{"compound": "Mn₂FeRuN₄", "space_group": "P1", "method": "r²SCAN", "E_hull [meV/atom]": 166, "E_coh [eV per atom]": 4.74, "electronic density of states at the Fermi level N(EF) [per eV per atom]": 0.45, "γ_band [mJ/(mol K²)]": 8.56, "ρ [g cm⁻³]": 6.16}
{"compound": "Mg₂Pt₅Cu", "space_group": "I4/mmm", "method": "r²SCAN", "E_hull [meV/atom]": 0.0, "E_coh [eV per atom]": 5.07, "electronic density of states at the Fermi level N(EF) [per eV per atom]": 0.56, "γ_band [mJ/(mol K²)]": 10.56, "ρ [g cm⁻³]": 15.23, "formation enthalpy with spin-orbit coupling [eV per atom]": -0.579}
{"compound": "Mn₂Pd₅Ge", "space_group": "Pbam", "method": "r²SCAN", "E_hull [meV/atom]": 0.0, "E_coh [eV per atom]": 4.37, "electronic density of states at the Fermi level N(EF) [per eV per atom]": 0.21, "γ_band [mJ/(mol K²)]": 3.92, "ρ [g cm⁻³]": 10.01}
{"compound": "HgIn₄Te₃", "space_group": "P2/c", "method": "r2SCAN+rVV10", "E_hull [meV/atom]": 42, "E_coh [eV per atom]": 2.65, "electronic density of states at the Fermi level N(EF) [per eV per atom]": 0.31, "γ_band [mJ/(mol K²)]": 5.76, "ρ [g cm⁻³]": 7.40, "formation enthalpy with spin-orbit coupling [eV per atom]": -0.296}
{"compound": "BaGa₂Sn₂", "space_group": "I4/mmm", "method": "r²SCAN", "E_hull [meV/atom]": 35, "E_coh [eV per atom]": 3.28, "electronic density of states at the Fermi level N(EF) [per eV per atom]": 0.32, "γ_band [mJ/(mol K²)]": 3.80, "ρ [g cm⁻³]": 6.34, "formation enthalpy with spin-orbit coupling [eV per atom]": -0.429}
{"compound": "Ir₂PtB₂", "space_group": "I4/mmm", "method": "r²SCAN", "E_hull [meV/atom]": 64, "E_coh [eV per atom]": 6.67, "electronic density of states at the Fermi level N(EF) [per eV per atom]": 0.39, "γ_band [mJ/(mol K²)]": 4.55, "ρ [g cm⁻³]": 17.16, "formation enthalpy with spin-orbit coupling [eV per atom]": -0.200}
{"compound": "Th2Zn17-type Gd₂Co₁₇", "method": "r²SCAN", "E_hull [meV/atom]": 0.0, "E_coh [eV per atom]": 4.71, "electronic density of states at the Fermi level N(EF) [per eV per atom]": 0.85, "γ_band [mJ/(mol K²)]": 38.2, "ρ [g cm⁻³]": 9.11, "lab value": "density 8.882 g/cm³ (Th2Zn17 type, X-ray density)"}
{"compound": "Ca₄PtAu", "space_group": "C2/c", "method": "r²SCAN", "E_hull [meV/atom]": 32, "E_coh [eV per atom]": 3.62, "electronic density of states at the Fermi level N(EF) [per eV per atom]": 0.52, "γ_band [mJ/(mol K²)]": 7.32, "ρ [g cm⁻³]": 5.27, "formation enthalpy with spin-orbit coupling [eV per atom]": -0.700}
{"compound": "MgFePd6", "space_group": "P4/mmm", "method": "r²SCAN", "E_hull [meV/atom]": 7, "E_coh [eV per atom]": 4.18, "electronic density of states at the Fermi level N(EF) [per eV per atom]": 0.78, "γ_band [mJ/(mol K²)]": 14.64, "ρ [g cm⁻³]": 10.1}
{"compound": "YSc₂Al", "space_group": "Immm", "method": "r²SCAN", "E_hull [meV/atom]": 47, "E_coh [eV per atom]": 4.18, "electronic density of states at the Fermi level N(EF) [per eV per atom]": 1.03, "γ_band [mJ/(mol K²)]": 9.68, "ρ [g cm⁻³]": 3.51}
{"compound": "Ta₂Co₃Ge", "space_group": "P6₃/mmc", "method": "r²SCAN", "E_hull [meV/atom]": 77, "E_coh [eV per atom]": 5.89, "electronic density of states at the Fermi level N(EF) [per eV per atom]": 0.89, "γ_band [mJ/(mol K²)]": 12.60, "ρ [g cm⁻³]": 13.07, "formation enthalpy with spin-orbit coupling [eV per atom]": -0.233}
{"compound": "CeCuSi", "space_group": "P6₃/mmc", "method": "r²SCAN", "E_hull [meV/atom]": 0.0, "E_coh [eV per atom]": 4.81, "electronic density of states at the Fermi level N(EF) [per eV per atom]": 0.60, "γ_band [mJ/(mol K²)]": 4.26, "ρ [g cm⁻³]": 6.26}
{"compound": "La3Si5", "space_group": "P-62c", "method": "r²SCAN", "E_hull [meV/atom]": 0.0, "E_coh [eV per atom]": 5.14, "electronic density of states at the Fermi level N(EF) [per eV per atom]": 0.35, "γ_band [mJ/(mol K²)]": 6.56, "ρ [g cm⁻³]": 4.90}
{"compound": "Ba₂Sr", "space_group": "Cm", "method": "r²SCAN", "E_hull [meV/atom]": 0.0, "E_coh [eV per atom]": 2.01, "electronic density of states at the Fermi level N(EF) [per eV per atom]": 0.42, "γ_band [mJ/(mol K²)]": 3.00, "ρ [g cm⁻³]": 3.16}
{"compound": "Mg₃PdSn", "space_group": "Pmma", "method": "r²SCAN", "E_hull [meV/atom]": 95, "E_coh [eV per atom]": 2.85, "electronic density of states at the Fermi level N(EF) [per eV per atom]": 0.28, "γ_band [mJ/(mol K²)]": 3.35, "ρ [g cm⁻³]": 4.80, "formation enthalpy with spin-orbit coupling [eV per atom]": -0.347}
{"compound": "Sr₆PdP", "space_group": "C2/m", "method": "r2SCAN+rVV10", "E_hull [meV/atom]": 76, "E_coh [eV per atom]": 2.96, "electronic density of states at the Fermi level N(EF) [per eV per atom]": 0.60, "γ_band [mJ/(mol K²)]": 11.28, "ρ [g cm⁻³]": 3.15}
{"compound": "Y₂GeS", "space_group": "R3̄m", "method": "r²SCAN", "E_hull [meV/atom]": 36, "E_coh [eV per atom]": 5.46, "electronic density of states at the Fermi level N(EF) [per eV per atom]": 0.17, "γ_band [mJ/(mol K²)]": 1.64, "ρ [g cm⁻³]": 4.97}
{"compound": "Ca3Au8Sn3", "space_group": "C2/m", "method": "r²SCAN", "E_hull [meV/atom]": 13, "E_coh [eV per atom]": 3.66, "electronic density of states at the Fermi level N(EF) [per eV per atom]": 0.37, "γ_band [mJ/(mol K²)]": 12.2, "ρ [g cm⁻³]": 11.01, "formation enthalpy with spin-orbit coupling [eV per atom]": -0.560}
{"compound": "DyGa", "space_group": "Cmcm", "method": "r²SCAN", "E_hull [meV/atom]": 0.0, "electronic density of states at the Fermi level N(EF) [per eV per atom]": 0.55, "γ_band [mJ/(mol K²)]": 2.60, "ρ [g cm⁻³]": 8.16, "total magnetization excluding 4f moments [μB per formula unit]": 0.24}
{"compound": "YMg₃Ni", "space_group": "P2₁/m", "method": "r²SCAN", "E_hull [meV/atom]": 22, "E_coh [eV per atom]": 2.93, "electronic density of states at the Fermi level N(EF) [per eV per atom]": 0.42, "γ_band [mJ/(mol K²)]": 4.90, "ρ [g cm⁻³]": 3.45}
{"compound": "BaRu₄As₁₂ skutterudite", "method": "r²SCAN", "E_hull [meV/atom]": 15, "E_coh [eV per atom]": 4.12, "electronic density of states at the Fermi level N(EF) [per eV per atom]": 0.25, "γ_band [mJ/(mol K²)]": 9.9, "ρ [g cm⁻³]": 7.56}
{"compound": "ScTi₂Sn", "space_group": "Cmcm", "method": "r²SCAN", "E_hull [meV/atom]": 0.0, "E_coh [eV per atom]": 4.61, "electronic density of states at the Fermi level N(EF) [per eV per atom]": 0.63, "γ_band [mJ/(mol K²)]": 5.96, "ρ [g cm⁻³]": 5.25, "formation enthalpy with spin-orbit coupling [eV per atom]": -0.445}
{"compound": "Mg₂Pt₃As", "space_group": "R3̄m", "method": "r²SCAN", "E_hull [meV/atom]": 131, "E_coh [eV per atom]": 4.54, "electronic density of states at the Fermi level N(EF) [per eV per atom]": 0.32, "γ_band [mJ/(mol K²)]": 4.56, "ρ [g cm⁻³]": 11.71, "formation enthalpy with spin-orbit coupling [eV per atom]": -0.623}
{"compound": "V₂Cr₄Ge₃C₃", "space_group": "C2/c", "method": "r²SCAN", "E_hull [meV/atom]": 29, "E_coh [eV per atom]": 5.01, "electronic density of states at the Fermi level N(EF) [per eV per atom]": 0.74, "γ_band [mJ/(mol K²)]": 20.9, "ρ [g cm⁻³]": 6.79}
{"compound": "SrY4S5", "space_group": "C2/m", "method": "r²SCAN", "E_hull [meV/atom]": 24, "E_coh [eV per atom]": 5.58, "electronic density of states at the Fermi level N(EF) [per eV per atom]": 0.38, "γ_band [mJ/(mol K²)]": 8.9, "ρ [g cm⁻³]": 4.53}
{"compound": "Ho₄PdGa₁₂", "space_group": "Im3̄m", "method": "r²SCAN", "E_hull [meV/atom]": 0.0, "electronic density of states at the Fermi level N(EF) [per eV per atom]": 0.18, "γ_band [mJ/(mol K²)]": 7.1, "ρ [g cm⁻³]": 8.57}
{"compound": "Pd3CuAl4", "space_group": "R3", "method": "r²SCAN", "E_hull [meV/atom]": 0.0, "E_coh [eV per atom]": 4.58, "electronic density of states at the Fermi level N(EF) [per eV per atom]": 0.19, "γ_band [mJ/(mol K²)]": 3.52, "ρ [g cm⁻³]": 7.20}
{"compound": "YIr3Al2", "space_group": "P6/mmm", "method": "r²SCAN", "E_hull [meV/atom]": 100, "E_coh [eV per atom]": 6.36, "electronic density of states at the Fermi level N(EF) [per eV per atom]": 0.51, "γ_band [mJ/(mol K²)]": 7.14, "ρ [g cm⁻³]": 11.82, "formation enthalpy with spin-orbit coupling [eV per atom]": -0.901}
{"compound": "RhZn₂", "space_group": "Fddd", "method": "r²SCAN", "E_hull [meV/atom]": 53, "E_coh [eV per atom]": 3.17, "electronic density of states at the Fermi level N(EF) [per eV per atom]": 0.39, "γ_band [mJ/(mol K²)]": 2.76, "ρ [g cm⁻³]": 9.54}
{"compound": "Cs₃LiPu₂Cl₉", "space_group": "P3̄m1", "method": "r2SCAN+U", "E_hull [meV/atom]": 0.0, "electronic density of states at the Fermi level N(EF) [per eV per atom]": 0.38, "γ_band [mJ/(mol K²)]": 13.5, "ρ [g cm⁻³]": 4.20, "DOS at the Fermi level (SOC included) [per eV per atom]": 0.41}
{"compound": "TaIr₂Cu", "space_group": "I4/mmm", "method": "r²SCAN", "E_hull [meV/atom]": 44, "E_coh [eV per atom]": 7.02, "electronic density of states at the Fermi level N(EF) [per eV per atom]": 0.47, "γ_band [mJ/(mol K²)]": 4.48, "ρ [g cm⁻³]": 18.07, "formation enthalpy with spin-orbit coupling [eV per atom]": -0.500}
{"compound": "HfZr₂NiCu₂In₃", "space_group": "Amm2", "method": "r²SCAN", "E_hull [meV/atom]": 34, "E_coh [eV per atom]": 4.51, "electronic density of states at the Fermi level N(EF) [per eV per atom]": 0.41, "γ_band [mJ/(mol K²)]": 8.73, "ρ [g cm⁻³]": 9.11, "formation enthalpy with spin-orbit coupling [eV per atom]": -0.359}